Simulation summary

When a free-standing 2D crystal of MgMoO6Te (No. 18) (layer number N = 1) is calculated with r²SCAN+rVV10, the cleavage energy is 0.5 J/m².

We ran HSE06 + SOC on Sb4Se3 (No. 166) and found that its undoped conductivity over relaxation time (a, 300 K) is 2.3 ×10¹⁸ per Ω m s, its undoped conductivity over relaxation time (a, 600 K) is 8.3 ×10¹⁸ per Ω m s, its undoped conductivity over relaxation time (a, 900 K) is 16 ×10¹⁸ per Ω m s, its undoped conductivity over relaxation time (c, 300 K) is 1.3 ×10¹⁸ per Ω m s, its undoped conductivity over relaxation time (c, 600 K) is 5.0 ×10¹⁸ per Ω m s and its undoped conductivity over relaxation time (c, 900 K) is 10 ×10¹⁸ per Ω m s.

We ran DFT-r2SCAN on 237Np Mössbauer spectroscopy of Cr2K2NpS6 (No. 12) and found that its isomer shift against NpAl2 (Np) is -5 mm/s.

When Ga4SrY (No. 119) is calculated with DFT-PBEsol, the bulk modulus is 64 GPa.

When a free-standing 2D crystal of Ga6SSe5 (No. 8) (layer number N = 1) is calculated with r²SCAN+D3(BJ), the cleavage energy is 0.3 J/m².

When the (110) face of SbSe3Te (No. 11) is calculated with r²SCAN+rVV10 (remark: perhaps lowered by a distortion), the surface energy is 0.2 J/m².

When Li5Cu(PO4)2 (Pm) is calculated with DFT-r2SCAN, the distance to the next valence band is 0.25 eV.

We ran DFT-HSE06 on IO6SrTl (No. 149) (uniaxial [1-100] strain of -3%) and found that its lattice constant a is 5.406 Å, its lattice constant c is 5.279 Å, its density is 6.259 g/cm³, its mean distance to the nearest neighbour is 1.982 Å, its shortest distance from I to its first shell of neighbours is 1.865 Å and its longest distance from I to its first shell of neighbours is 1.881 Å.

When a-Si0.66Ca0.22Y0.12Ox is calculated with r²SCAN+rVV10 (remark: a learned potential made the glass), the density is 2.884 g/cm³, the Young's modulus is 71.616 GPa, the mean coordination of the cations is 4.661, the mean bond length is 1.940 Å and the formation energy is -3.182 eV/atom.

We ran r²SCAN+rVV10 on AgRbTe (No. 194) and found that its electrons per atom (filled shells, Rb 4p) is 6.0, its band centre from the valence band top (filled shells, Rb 4p) is -11.55 eV, its electrons per atom (filled shells, Ag 4d) is 9.9, its band centre from the valence band top (filled shells, Ag 4d) is -4.27 eV, its electrons per atom (filled shells, Te 5s) is 1.8 and its band centre from the valence band top (filled shells, Te 5s) is -10.85 eV.

We ran r²SCAN+rVV10 on Ba6S3Se2Te (No. 12) and found that its bulk over shear modulus is 1.74, its longitudinal sound speed is 3.94 km/s, its transverse sound speed is 2.25 km/s, its mean sound speed is 2.50 km/s, its Debye temperature is 226 K and its minimum lattice thermal conductivity is 0.44 W/(m K).

We ran r²SCAN+rVV10 on a-Ge–Te–Se (11 at.% Ge, 37 at.% Te and 52 at.% Se) (remark: a learned potential made the glass) and found that its density is 4.879 g/cm³, its Young's modulus is 16.350 GPa, its mean coordination is 2.327, its mean bond length is 2.537 Å and its formation energy is 0.006 eV/atom.

We ran r²SCAN+U on CaF4Ni (No. 15) and found that its volume is 12 Å³ per atom.

When CaSeO4 (Pbcn) is calculated with DFT-r2SCAN, the computed band gap is 3.0 eV.

When CsH3KNa (No. 11) is calculated with DFT-r2SCAN, the electron effective mass is 0.62 electron masses.

We ran DFT-r2SCAN on Cu2GePt2 (No. 166) and found that its electrons per atom (filled shells, Ge 4p) is 2.9 and its band centre from the Fermi level (filled shells, Ge 4p) is -5.34 eV.

When AlGaN2 (No. 156) (1/1 superlattice) is calculated with DFT-PBEsol, the highest zone-centre vibration of the computed cell is 697.9 cm⁻¹.

We ran r²SCAN + SOC on Ag3TeS3Cl (R3m) and found that its valence spin splitting is 0.00 meV, its valence spin splitting coefficient α is 0.08 eV Å, its conduction spin splitting is 13 meV and its conduction spin splitting coefficient α is 0.39 eV Å.

We ran DFT-r2SCAN on Y4MgAgZn2 (R-3m) and found that its states at the Fermi level is 0.72 per eV per atom.

We ran r²SCAN+rVV10 on Ba3Ga2As4 (C2/m) and found that its formation energy is -1.0 eV per atom.

When Cl6IrPb (No. 2) is calculated with r²SCAN+rVV10, the electrons per atom (filled shells, Pb 6s) is 2.0, the band centre from the valence band top (filled shells, Pb 6s) is -6.68 eV, the electrons per atom (filled shells, Pb 6p) is 1.2, the electrons per atom (filled shells, Ir 5d) is 7.1, the band centre from the valence band top (filled shells, Ir 5d) is -3.19 eV and the electrons per atom (filled shells, Cl 3p) is 5.3.

We ran DFT-HSE06 on CuGd2KMo4O16 (No. 15) and found that its computed band gap is 2.1 eV.

We ran r²SCAN+rVV10 on LaSe2Th (No. 166) and found that its nearest neighbours (Th–Se) is 2.98 Å and its nearest neighbours (La–Se) is 3.02 Å.

We ran r²SCAN+U on tetratitanium heptoxide (Ti4O7) (No. 1) and found that its hole mass (at 26° from the normal to the ac plane) is 29 m_e and its hole mass (at 16° from [10−1]) is 37 m_e.